First-principles data

Crystal, Method, Unit-cell volume [Å³], Number of formula units Z
rock-salt scandium monosulphide, DFT (PBEsol), 136.2, 4